{"compound": "Pd8SbAs2", "space_group": "C2/m", "method": "r2SCAN meta-GGA", "4d orbital population per Pd atom (occupied states)": 9.3, "occupied Pd 4d band center relative to the Fermi level [eV]": -3.08, "5s orbital population per Sb atom (occupied states)": 1.5, "occupied Sb 5s band center relative to the Fermi level [eV]": -10.46, "5p orbital population per Sb atom (occupied states)": 3.2, "occupied Sb 5p band center relative to the Fermi level [eV]": -4.47}
{"compound": "AgTeO3", "space_group": "P21/c", "method": "r2SCAN meta-GGA", "2p orbital population per O atom (occupied states)": 5.0, "centroid of the occupied O 2p PDOS (E_VBM = 0) [eV]": -3.54}
{"compound": "YSc2HfN4", "space_group": "P2/m", "method": "r2SCAN meta-GGA", "4d orbital population per Y atom (occupied states)": 1.6, "occupied Y 4d band center relative to the Fermi level [eV]": -4.18, "3d orbital population per Sc atom (occupied states)": 1.5, "occupied Sc 3d band center relative to the Fermi level [eV]": -3.83, "5d orbital population per Hf atom (occupied states)": 2.1, "occupied Hf 5d band center relative to the Fermi level [eV]": -4.45}
{"compound": "V11Ru", "space_group": "Immm", "method": "r2SCAN meta-GGA", "3d orbital population per V atom (occupied states)": 4.0, "occupied V 3d band center relative to the Fermi level [eV]": -1.40, "4d orbital population per Ru atom (occupied states)": 7.3, "occupied Ru 4d band center relative to the Fermi level [eV]": -3.11}
{"compound": "Y5Au2Sb", "space_group": "I4/mcm", "method": "r2SCAN meta-GGA", "4d orbital population per Y atom (occupied states)": 2.1, "occupied Y 4d band center relative to the Fermi level [eV]": -1.81, "5d orbital population per Au atom (occupied states)": 9.5, "occupied Au 5d band center relative to the Fermi level [eV]": -5.13, "5s orbital population per Sb atom (occupied states)": 1.5, "occupied Sb 5s band center relative to the Fermi level [eV]": -9.77}
{"compound": "LiLaHf2N4", "space_group": "Cmcm", "method": "r2SCAN meta-GGA", "5d orbital population per La atom (occupied states)": 1.4, "centroid of the occupied La 5d PDOS (E_VBM = 0) [eV]": -2.56, "4f orbital population per La atom (occupied states)": 0.2, "centroid of the occupied La 4f PDOS (E_VBM = 0) [eV]": -1.61, "5d orbital population per Hf atom (occupied states)": 2.0, "centroid of the occupied Hf 5d PDOS (E_VBM = 0) [eV]": -3.01}
{"compound": "K4Sc3US8", "space_group": "R-3m", "method": "r2SCAN meta-GGA", "3p orbital population per S atom (occupied states)": 4.9, "occupied S 3p band center relative to the Fermi level [eV]": -3.95}
{"compound": "Sc6FeBi2", "space_group": "P-62m", "method": "r2SCAN meta-GGA", "6p orbital population per Bi atom (occupied states)": 4.0, "occupied Bi 6p band center relative to the Fermi level [eV]": -3.11}